According to DFT-LDA, geikielite (MgTiO3) (R-3) (remark: doubtful) has a CBM effective mass of 3.31 m_e.

At the PBEsol with the coupling to phonons level, GaPdNi5Te2 (No. 107) shows a Sommerfeld coefficient of 12.06 mJ/(mol K²).